DFT results

HSE06 with spin-orbit coupling where it matters, at 300 K gives magnesium indium sulfide in Fd-3m an electron density-of-states effective mass (HSE06) of 0.69 m_e.
HSE06 with spin-orbit coupling where it matters, at 300 K predicts that Sn6SiO8 in P63mc has an electron density-of-states effective mass (HSE06) of 1.00 m_e.
HSE06 with spin-orbit coupling where it matters, at 300 K gives chalcopyrite zinc silicon arsenide an electron density-of-states effective mass (HSE06) of 0.54 m_e.